Computed values

YNiIn2 in Cmcm was studied in r²SCAN, where its E_f equals -0.54 eV atom⁻¹.
Within HSE12s, BaMgAg2V2O8 in P-3 (+0.75% uniaxial strain along [1-100]) is found to have an average volume per atom of 13.5 Å3/atom.
Ir5W3 in Amm2 was studied in r²SCAN, where its lowest zone-centre optic mode frequency (negative when imaginary) equals 101.0 1/cm.
Within GFN1-xTB (tight binding), Al4As4GaP in I-4m2 is found to have a lowest zone-centre optic mode frequency (negative when imaginary) of 52.81 1/cm.
F_S in GePdS2Se in C2/m (Wyckoff 4i, x = 0.13, y = 0, z = 0.96, growth conditions giving the defect its lowest formation energy) was studied in r²SCAN+rVV10 with HSE06 band edges, where its defect formation energy at the valence band maximum (q = +1) equals 0.34 eV, its defect formation energy at the valence band maximum (q = 0) equals 1.49 eV and its defect formation energy at the valence band maximum (q = -1) equals 2.81 eV.
Within r²SCAN, Ga3Ge2MnY3 in P-62m is found to have a modulus of elasticity in shear of 53.9 GPa, an E-modulus of 133 GPa, a lateral contraction ratio ν of 0.23, a crystallographic density Dx of 6.31 g/cm3, a bulk modulus of elasticity of 82.6 GPa and an elastic anisotropy index Aᵁ of 0.43.
Within r²SCAN+rVV10, AgAt2Li in P3m1 is found to have an electron DOS mass mde of 0.17 m₀, a Nc at 300 K of 1.8e+18 cm^-3, an energy separation to the next conduction band of 2.05 eV, a hole mass of 1.0 m₀, a hole DOS effective mass of 2.0 m₀ and a NV (300 K) of 7.2e+19 cm^-3.
N_O in Ba5Bi2O10 in Cc (Wyckoff position 4a at (0.32, 0.07, 0.13), chemical potentials set by the host's decomposition phases) was studied in r²SCAN with HSE06 band edges, where its defect formation energy at the valence band maximum (q = +1) equals 3.12 eV, its defect formation energy at the valence band maximum (q = 0) equals 4.43 eV and its defect formation energy at the valence band maximum (q = -1) equals 6.00 eV.